## C16 Zr2Ni (I4/mcm)
r2SCAN+rVV10 results
m_spin(Ni): 0.00 Bohr magnetons

## perovskite Ni₃MgC
revPBE+D3 results
m_spin(Ni): 0.00 Bohr magnetons